{"compound": "tetragonal In2AsAlN4", "space_group": "I-4", "method": "r2SCAN meta-GGA", "unit cell volume [Å³]": 226.3, "number of formula units Z": 2, "volume per atom [Å³]": 14.14}
{"compound": "monoclinic Ba2SbBSe5", "space_group": "C2", "method": "r2SCAN+rVV10", "unit cell volume (Z = 4) [Å³]": 1133}
{"compound": "orthorhombic Ca4MgS5", "space_group": "Immm", "method": "HSE06 hybrid DFT", "unit cell volume (20 atoms) [Å³]": 440.6}
{"compound": "trigonal SrScBrO6", "space_group": "P312", "method": "r2SCAN meta-GGA", "unit cell volume [Å³]": 123.7, "number of formula units Z": 1}
{"compound": "orthorhombic CrMoO4", "space_group": "Cmmm", "method": "r2SCAN meta-GGA", "unit cell volume [Å³]": 249.1, "number of atoms in the cell": 24}
{"compound": "GaP (gallium(III) phosphide)", "method": "r2SCAN meta-GGA", "unit cell volume (Z = 4) [Å³]": 164.5}
{"compound": "cubic NiRu", "space_group": "Pm-3m", "method": "DFT (PBEsol)", "unit cell volume [Å³]": 23.85, "number of formula units Z": 1}
{"compound": "tetragonal Ba2ScO3I", "space_group": "P4/nmm", "method": "HSE06+D3", "unit cell volume [Å³]": 284.2, "number of atoms in the cell": 14, "volume per atom [Å³]": 20.30}
{"compound": "tetragonal Hf4Ti2SiGeO16", "space_group": "P-4m2", "method": "DFT (PBEsol)", "unit cell volume (24 atoms) [Å³]": 276.7}
{"compound": "rhombohedral ScCa2BiO6", "space_group": "R3", "method": "DFT (PBEsol)", "unit cell volume (hexagonal axes) [Å³]": 394.0, "number of formula units Z": 3}
{"compound": "YVO4", "space_group": "I41/amd", "method": "SevenNet-l3i5 (machine-learned potential)", "unit cell volume (Z = 4) [Å³]": 332.5}
{"compound": "orthorhombic SiS3", "space_group": "Pmma", "method": "r2SCAN+rVV10", "unit cell volume [Å³]": 184.2, "number of atoms in the cell": 8}
{"compound": "tetragonal Ir2AuBe3", "space_group": "P4/mmm", "method": "r2SCAN meta-GGA", "unit cell volume [Å³]": 68.76, "number of formula units Z": 1}
{"compound": "monoclinic Sc4Si3Ge", "space_group": "Cm", "method": "DFT (PBEsol)", "unit cell volume [Å³]": 286.2, "number of atoms in the cell": 16}
{"compound": "tetragonal Sr2HfNiO6", "space_group": "P4/mmm", "method": "PET-OMat-S (machine-learned potential)", "unit cell volume (10 atoms) [Å³]": 130.5, "volume per atom [Å³]": 13.05}
{"compound": "orthorhombic CuAl3", "space_group": "Pmmn", "method": "EAM (force field)", "unit cell volume [Å³]": 124.5, "number of atoms in the cell": 8}
{"compound": "orthorhombic LaPt4Ga", "space_group": "Cmmm", "method": "r2SCAN meta-GGA", "unit cell volume [Å³]": 220.6, "number of atoms in the cell": 12, "volume per atom [Å³]": 18.38}
{"compound": "monoclinic Pd5Ag2", "space_group": "C2/c", "method": "DFT (PBEsol)", "unit cell volume [Å³]": 424.3, "number of formula units Z": 4}
{"compound": "monoclinic YSc3GeBiTe2", "space_group": "Pm", "method": "r2SCAN meta-GGA", "unit cell volume (8 atoms) [Å³]": 208.4}
{"compound": "YMg4Cu", "space_group": "Pmma", "method": "r2SCAN meta-GGA", "unit cell volume (12 atoms) [Å³]": 263.5}
{"compound": "orthorhombic Mn2NiPtSi2", "space_group": "Pmc2_1", "method": "r2SCAN meta-GGA", "unit cell volume [Å³]": 158.3, "number of formula units Z": 2, "volume per atom [Å³]": 13.19}
{"compound": "trigonal YbAl2Si2O8", "space_group": "P-3c1", "method": "r2SCAN meta-GGA", "unit cell volume [Å³]": 337.5, "number of atoms in the cell": 26}
{"compound": "tetragonal scheelite bismuth orthovanadate", "space_group": "I4_1/a", "method": "SCAN", "unit cell volume [Å³]": 303.8, "number of atoms in the cell": 24, "volume per atom [Å³]": 12.66}
{"compound": "cubic ZrCu4Ga", "space_group": "F-43m", "method": "r2SCAN-L", "unit cell volume [Å³]": 335.4, "number of atoms in the cell": 24}
{"compound": "B20 cobalt monogermanide", "method": "MACE-MPA-0 (machine-learned potential)", "unit cell volume [Å³]": 99.14, "number of atoms in the cell": 8}
{"compound": "cubic Ni4Co4RhS8", "space_group": "F-43m", "method": "r2SCAN meta-GGA", "unit cell volume (68 atoms) [Å³]": 990.1}
{"compound": "tetragonal La2ScInO6", "space_group": "P4/mmm", "method": "PET-OMat-S (machine-learned potential)", "unit cell volume (Z = 1) [Å³]": 140.4}
{"compound": "orthorhombic Ga7Ge2", "space_group": "Pmma", "method": "r2SCAN meta-GGA", "unit cell volume (72 atoms) [Å³]": 1374}
{"compound": "orthorhombic NaB6C", "space_group": "Amm2", "method": "r2SCAN meta-GGA", "unit cell volume (32 atoms) [Å³]": 256.7}
{"compound": "Li2PdAl", "space_group": "F-43m", "method": "vdW-DF", "unit cell volume [Å³]": 240.6, "number of formula units Z": 4}
{"compound": "hexagonal AgBSn", "space_group": "P6_3/mmc", "method": "DFT-LDA", "unit cell volume (Z = 2) [Å³]": 102.7, "volume per atom [Å³]": 17.12}
{"compound": "orthorhombic Sc6Ni2Te", "space_group": "Immm", "method": "r2SCAN meta-GGA", "unit cell volume (36 atoms) [Å³]": 750.6, "volume per atom [Å³]": 20.85}